DFT results

DD-RSH-CAM gives Li incorporated on the Zn sublattice in Zn2Si2SbAs3 (C2, monoclinic) a (0/1−) level relative to the valence band maximum of 0.02 eV and a (0/1−) level's depth below the conduction band minimum of 1.38 eV. r2SCAN with HSE06 band edges gives a vacancy on the Li sublattice in lithium niobite (R3m, rhombohedral) a (0/1−) level relative to the valence band maximum of 0.05 eV and a (0/1−) level's depth below the conduction band minimum of 2.40 eV. r2SCAN+rVV10 with HSE06 band edges gives a Te-on-Hg antisite defect in HgCd2Te3 (Cmc2_1, orthorhombic) a (2+/1+) level relative to the valence band maximum of 0.03 eV, a (2+/1+) level's depth below the conduction band minimum of 1.03 eV, a (1+/0) level relative to the valence band maximum of 0.25 eV, a (1+/0) level's depth below the conduction band minimum of 0.81 eV, a (0/2−) level relative to the valence band maximum of 1.04 eV and a (0/2−) level's depth below the conduction band minimum of 0.02 eV. HSE06 gives a vacancy on the Te sublattice in YCuTeS (P2_1/c, monoclinic) (remark: further charges may be stable) a (2+/0) level relative to the valence band maximum of 0.66 eV and a (2+/0) level's depth below the conduction band minimum of 0.47 eV. DD-RSH-CAM predicts that Mg incorporated on the Be sublattice in beryllium oxide (P4_2/mnm, tetragonal) has a (0/2−) level relative to the valence band maximum of 10.22 eV and a (0/2−) level's depth below the conduction band minimum of 1.12 eV. HSE06 gives Zn vacancy in Zn4Se3S (P-43m) a (2+/0) level relative to the valence band maximum of 0.36 eV and a (2+/0) level's depth below the conduction band minimum of 2.22 eV. HSE06 gives Fe incorporated on the Sc sublattice in Sc2SeS2 (Immm, orthorhombic) a (0/1−) level relative to the valence band maximum of 0.84 eV and a (0/1−) level's depth below the conduction band minimum of 1.29 eV. r2SCAN with HSE06 band edges gives F incorporated on the O sublattice in Rb2Cd(SeO3)2 (R-3m, rhombohedral) a (1+/0) level relative to the valence band maximum of 2.50 eV, a (1+/0) level's depth below the conduction band minimum of 2.94 eV, a (0/1−) level relative to the valence band maximum of 3.53 eV and a (0/1−) level's depth below the conduction band minimum of 1.91 eV. HSE06 gives F incorporated on the O sublattice in MgPdPt2O6 (Cmmm, orthorhombic) (site 4j at 0 0.15 0.5) a (1+/0) level relative to the valence band maximum of 1.21 eV, a (1+/0) level's depth below the conduction band minimum of 0.95 eV, a (0/1−) level relative to the valence band maximum of 1.51 eV and a (0/1−) level's depth below the conduction band minimum of 0.65 eV. r2SCAN+rVV10 with HSE06 band edges predicts that F incorporated on the O sublattice in C8H12Br2O4 (P2_1/c, monoclinic) (site 4e at 0.45 0.14 0.26) has a (1+/0) level relative to the valence band maximum of 2.31 eV, a (1+/0) level's depth below the conduction band minimum of 3.37 eV, a (0/1−) level relative to the valence band maximum of 3.68 eV and a (0/1−) level's depth below the conduction band minimum of 2.01 eV. HSE06 predicts that the H interstitial in double perovskite Ba2DySbO6 (remark: 4f levels left out) has a (1+/1−) level relative to the valence band maximum of 4.09 eV and a (1+/1−) level's depth below the conduction band minimum of 1.54 eV. r2SCAN with HSE06 band edges predicts that Ru incorporated on the Sr sublattice in cubic STO (remark: further charges may be stable; The perfect crystal gains by a distortion that a defect or a carrier set off in the larger supercell, so it is probably unstable at 0 K, and these numbers are for the undistorted form) has a (1+/0) level relative to the valence band maximum of 2.22 eV, a (1+/0) level's depth below the conduction band minimum of 1.12 eV, a (0/2−) level relative to the valence band maximum of 3.21 eV and a (0/2−) level's depth below the conduction band minimum of 0.12 eV. HSE06 gives F incorporated on the S sublattice in sulvanite copper niobium sulfide (P-43m, cubic) a (1+/0) level relative to the valence band maximum of 1.63 eV, a (1+/0) level's depth below the conduction band minimum of 1.00 eV, a (0/1−) level relative to the valence band maximum of 2.62 eV and a (0/1−) level's depth below the conduction band minimum of 0.00 eV. r2SCAN with HSE06 band edges predicts that P on Si's site in coesite (SiO2) (C2/c) (site 8f at 0.22 0.41 0.46) has a (1+/1−) level relative to the valence band maximum of 5.97 eV and a (1+/1−) level's depth below the conduction band minimum of 1.73 eV. r2SCAN+rVV10 with HSE06 band edges predicts that Ho incorporated on the Te sublattice in ZnMoTeO6 (P2_12_12, orthorhombic) (remark: 4f levels left out) has a (1+/0) level relative to the valence band maximum of 1.25 eV, a (1+/0) level's depth below the conduction band minimum of 2.88 eV, a (0/1−) level relative to the valence band maximum of 1.36 eV and a (0/1−) level's depth below the conduction band minimum of 2.77 eV. r2SCAN+rVV10 with HSE06 band edges predicts that Mn incorporated on the In sublattice in Ba2BiInSe5 (Cmc2_1, orthorhombic) has a (1+/0) level relative to the valence band maximum of 0.17 eV and a (1+/0) level's depth below the conduction band minimum of 1.62 eV. HSE06 gives Y incorporated on the Si site in Si36.36N18.18O45.45 glass (at.%) (mean over sites) (remark: this method failed its lab check in oxides; a learned potential made the glass; HSE06 spreads holes too much in silica) a (0/1−) level relative to the valence band maximum of 1.45 eV and a (0/1−) level's depth below the conduction band minimum of 4.00 eV. r2SCAN with HSE06 band edges gives Mg incorporated on the Cu sublattice in Cu2CdGeSe2S2 (C2, monoclinic) a (1+/0) level relative to the valence band maximum of 1.19 eV and a (1+/0) level's depth below the conduction band minimum of 0.01 eV. r2SCAN+rVV10 with HSE06 band edges gives Si on V's site in sulvanite-type Cu3VTe4 (P-43m) a (0/1−) level relative to the valence band maximum of 0.08 eV and a (0/1−) level's depth below the conduction band minimum of 1.02 eV. r2SCAN+rVV10 with HSE06 band edges predicts that a Te-on-Zn antisite defect in Zn4TeSe3 (R3m, rhombohedral) (site 3a at 0 0 0.49) (remark: further charges may be stable) has a (1+/0) level relative to the valence band maximum of 0.05 eV, a (1+/0) level's depth below the conduction band minimum of 1.47 eV, a (0/1−) level relative to the valence band maximum of 1.06 eV, a (0/1−) level's depth below the conduction band minimum of 0.45 eV, a (1−/2−) level relative to the valence band maximum of 1.34 eV and a (1−/2−) level's depth below the conduction band minimum of 0.18 eV. DD-RSH-CAM gives Zr incorporated on the Y sublattice in 3R delafossite YCuO2 a (1+/1−) level relative to the valence band maximum of 3.90 eV and a (1+/1−) level's depth below the conduction band minimum of 1.10 eV. r2SCAN with HSE06 band edges gives Al incorporated on the Zn sublattice in kesterite Ag2ZnSiSe4 a (1+/0) level relative to the valence band maximum of 1.95 eV and a (1+/0) level's depth below the conduction band minimum of 0.02 eV. HSE06 gives a S self-interstitial in BaSnS3 (Pnma, orthorhombic) a (2+/1+) level relative to the valence band maximum of 0.50 eV, a (2+/1+) level's depth below the conduction band minimum of 1.18 eV, a (1+/0) level relative to the valence band maximum of 0.70 eV and a (1+/0) level's depth below the conduction band minimum of 0.98 eV. HSE06 gives Cu vacancy in Cu3PSe4 (I-42m) (site 2a at 0 0 0) a (0/1−) level relative to the valence band maximum of 0.03 eV and a (0/1−) level's depth below the conduction band minimum of 0.92 eV.